Within GGA-PBEsol, Ca₃CdO₄ (Pmmm) ((001)-plane biaxial strain: -1.5%, cell clamped out of plane) (remark: without LO-TO splitting) is found to have a top optical phonon of 466 cm⁻¹.

K2Sr2AsP (P-4m2) was studied in GGA-PBEsol (remark: without LO-TO splitting), where its top optical phonon equals 196 cm⁻¹.